Computed values

Q: What does r2SCAN give for hexagonal La₃IrIn₃Sn₂ in P6̄2m, No. 189?
A: The modulus of the indium nuclear quadrupole coupling e²Qq/h is 275 MHz, the highest In NQR frequency is 45.8 MHz, the electric field gradient V_zz at Sn is -21.3 ×10²¹ V/m² and the asymmetry parameter of the electric field gradient at Sn is 0.00.

Task: estimate the r²SCAN+U result for Na2ScMoO4 in P2/m.
Answer: modulus of the molybdenum nuclear quadrupole coupling e²Qq/h 0.774 MHz and highest Mo NQR frequency 0.209 MHz

Task: estimate the r2SCAN result for orthorhombic Na₂LiMnAs₂ in Ibam, No. 72.
Answer: modulus of the lithium nuclear quadrupole coupling e²Qq/h 0.049 MHz, highest Li NQR frequency 0.026 MHz, electric field gradient V_zz at Mn -1.23 ×10²¹ V/m², asymmetry parameter of the electric field gradient at Mn 0.30, modulus of the manganese nuclear quadrupole coupling e²Qq/h 9.84 MHz and highest Mn NQR frequency 2.90 MHz

Task: estimate the r²SCAN+rVV10 result for monoclinic C₉H₅ClINO in P2₁/c, No. 14.
Answer: modulus of the nitrogen nuclear quadrupole coupling e²Qq/h 5.75 MHz, highest N NQR frequency 5.08 MHz, electric field gradient V_zz at I 129 ×10²¹ V/m², asymmetry parameter of the electric field gradient at I 0.04, modulus of the iodine nuclear quadrupole coupling e²Qq/h 2138 MHz and highest I NQR frequency 641 MHz

Task: estimate the r2SCAN result for orthorhombic Sr₃LaAl₃TaO₁₂ in Amm2, No. 38.
Answer: modulus of the tantalum nuclear quadrupole coupling e²Qq/h 342 MHz and highest Ta NQR frequency 69.7 MHz

Task: estimate the r2SCAN result for tetragonal Ti₃Co₄In in P4/mmm, No. 123.
Answer: modulus of the indium nuclear quadrupole coupling e²Qq/h 23.0 MHz and highest In NQR frequency 3.83 MHz

Task: estimate the r²SCAN+rVV10 result for Cs2MgInSb2 in Ibam.
Answer: modulus of the magnesium nuclear quadrupole coupling e²Qq/h 1.02 MHz, highest Mg NQR frequency 0.305 MHz, electric field gradient V_zz at In -1.40 ×10²¹ V/m², asymmetry parameter of the electric field gradient at In 0.99, modulus of the indium nuclear quadrupole coupling e²Qq/h 26.1 MHz and highest In NQR frequency 3.98 MHz

Q: What does r²SCAN+rVV10 give for triclinic C₈H₆F₃NO in P1̄, No. 2?
A: The modulus of the nitrogen nuclear quadrupole coupling e²Qq/h is 2.90 MHz and the highest N NQR frequency is 2.43 MHz.

Task: estimate the r2SCAN result for monoclinic HfTa₆Mo₂ in C2/m, No. 12.
Answer: modulus of the molybdenum nuclear quadrupole coupling e²Qq/h 1.81 MHz and highest Mo NQR frequency 0.518 MHz

Q: What does r2SCAN give for tetragonal Cu₄Zn₃Al in I4/mmm, No. 139?
A: The modulus of the aluminum nuclear quadrupole coupling e²Qq/h is 0.239 MHz and the highest Al NQR frequency is 0.072 MHz.

Task: estimate the r2SCAN result for BiHfSbO6 in P-31c.
Answer: modulus of the hafnium nuclear quadrupole coupling e²Qq/h 1225 MHz, highest Hf NQR frequency 262 MHz, electric field gradient V_zz at Sb 3.31 ×10²¹ V/m², asymmetry parameter of the electric field gradient at Sb 0.00, modulus of the antimony nuclear quadrupole coupling e²Qq/h 43.5 MHz and highest Sb NQR frequency 13.0 MHz

Q: What does r2SCAN give for trigonal Cd₂OS in P3m1, No. 156?
A: The modulus of the sulfur nuclear quadrupole coupling e²Qq/h is 9.24 MHz and the highest S NQR frequency is 4.62 MHz.

Task: estimate the r²SCAN+rVV10 result for tetragonal AlAsS₄ in I4̄, No. 82.
Answer: modulus of the arsenic nuclear quadrupole coupling e²Qq/h 0.451 MHz, highest As NQR frequency 0.226 MHz, electric field gradient V_zz at S 21.0 ×10²¹ V/m², asymmetry parameter of the electric field gradient at S 0.52, modulus of the sulfur nuclear quadrupole coupling e²Qq/h 35.2 MHz and highest S NQR frequency 18.4 MHz

Task: estimate the r2SCAN result for tetragonal SrPd₂GaAs in P4/nmm, No. 129.
Answer: modulus of the gallium nuclear quadrupole coupling e²Qq/h 5.17 MHz, highest Ga NQR frequency 2.59 MHz, electric field gradient V_zz at As 4.30 ×10²¹ V/m², asymmetry parameter of the electric field gradient at As 0.00, modulus of the arsenic nuclear quadrupole coupling e²Qq/h 32.3 MHz and highest As NQR frequency 16.2 MHz

Task: estimate the r²SCAN+U result for ZnNiO(AsO4) in Pnma.
Answer: modulus of the nickel nuclear quadrupole coupling e²Qq/h 10.2 MHz, highest Ni NQR frequency 5.33 MHz, electric field gradient V_zz at As -2.67 ×10²¹ V/m², asymmetry parameter of the electric field gradient at As 0.11, modulus of the arsenic nuclear quadrupole coupling e²Qq/h 20.0 MHz and highest As NQR frequency 10.0 MHz

Task: estimate the r²SCAN+U result for monoclinic CoGaTeO₆ in C2/c, No. 15.
Answer: modulus of the gallium nuclear quadrupole coupling e²Qq/h 9.69 MHz, highest Ga NQR frequency 4.86 MHz, electric field gradient V_zz at Te 3.33 ×10²¹ V/m² and asymmetry parameter of the electric field gradient at Te 0.82